Calculated properties

r²SCAN+rVV10 run on Al7Cr3Te14 in P-3 (remark: the magnetic order is undecided) finished: magnetic moment = 10.00 μB per formula unit
DFT-r2SCAN run on hexagonal TaTc6Ga in P-6m2, #187 finished: magnetic moment = 0.00 μB per formula unit
DFT-r2SCAN run on Mn2NiBi2 in P-4m2 finished: magnetic moment = 8.24 μB per formula unit
r²SCAN+rVV10 run on tetragonal RbSb2O5F in I-4m2, #119 finished: magnetic moment = 0.00 μB per formula unit
DFT-r2SCAN run on orthorhombic Mg4VO5 in Immm, #71 finished: magnetic moment = 0.00 μB per formula unit
r²SCAN+rVV10 run on TlNbOBr4 in C2 finished: magnetic moment = 0.00 μB per formula unit
DFT-HSE06 run on MnSiN2 in Pna21 finished: magnetic moment = 0.00 μB per formula unit
revPBE run on MnFePtAl in F-43m finished: magnetic moment = 4.02 μB per formula unit
DFT-PBEsol run on ullmannite-type PdSbS in P213 finished: magnetic moment = 0.00 μB per formula unit
r²SCAN+SOC run on NiCu in Pm-3m finished: magnetic moment = 0.24 μB per formula unit
r²SCAN+U run on orthorhombic Co2O3F in Cmcm, #63 finished: magnetic moment = 0.00 μB per formula unit
DFT-r2SCAN run on orthorhombic SrMnP2 in Amm2, #38 finished: magnetic moment = 0.00 μB per formula unit
DFT-PBEsol run on monoclinic Ca5MnSe6 in C2/m, #12 (remark: other calculations of this phase find no net moment) finished: magnetic moment = 5.00 μB per formula unit
r²SCAN+rVV10 run on CaAl2Se2S2 in R-3m finished: magnetic moment = 0.00 μB per formula unit
DFT-r2SCAN run on tetragonal Ba4Nb4O11 in P4/mmm, #123 finished: magnetic moment = 0.00 μB per formula unit
r²SCAN+rVV10 run on CsSnS3 in P-1 finished: magnetic moment = 0.00 μB per formula unit
DFT-r2SCAN run on tetragonal RbK5O3 in I-4m2, #119 finished: magnetic moment = 0.00 μB per formula unit
DFT-PBEsol run on tetragonal Tc4GeSi in P4/mmm, #123 finished: magnetic moment = 0.00 μB per formula unit
DFT-r2SCAN run on monoclinic Nd2Tb4O8(O2) in P21/c, #14 (remark: 4f moments left out) finished: magnetic moment = 0.00 μB per formula unit
r²SCAN+U run on orthorhombic GaCr2WO8 in Imm2, #44 (remark: the magnetic order is undecided) finished: magnetic moment = 5.00 μB per formula unit
DFT-HSE06 run on monoclinic BiWSbO6 in C2, #5 finished: magnetic moment = 0.00 μB per formula unit
TPSS run on CuAu-type NiPt finished: magnetic moment = 1.12 μB per formula unit
DFT-r2SCAN run on rock-salt BaO in Fm-3m finished: magnetic moment = 0.00 μB per formula unit
OFR2 run on CoNi2 in P-3m1 finished: magnetic moment = 3.01 μB per formula unit
DFT-HSE06 run on orthorhombic MnFe2Pb3 in Cmmm, #65 (remark: another spin order may be lower) finished: magnetic moment = 9.55 μB per formula unit
r²SCAN+U run on rhombohedral Cu2Mn4Ta4O15 in R-3c, #167 finished: magnetic moment = 0.00 μB per formula unit
revPBE+D3 run on C15 ZrZn2 in Fd-3m, #227 finished: magnetic moment = 0.9 μB per formula unit
DFT-HSE06 run on hexagonal FeGe in P6/mmm, #191 (remark: other calculations of this phase find no net moment) finished: magnetic moment = 2.70 μB per formula unit
r²SCAN+D3(BJ) run on TaTiVWS8 in P2/m (remark: another spin order may be lower) finished: magnetic moment = 1.77 μB per formula unit
DFT-r2SCAN run on tetragonal Mg2NiPt9 in P4/mmm, #123 finished: magnetic moment = 0.00 μB per formula unit
r²SCAN+U run on tetragonal Mn2PtO6 in P42/mnm, #136 finished: magnetic moment = 0.00 μB per formula unit
r²SCAN+rVV10 run on Rb2SeS in P31m finished: magnetic moment = 0.00 μB per formula unit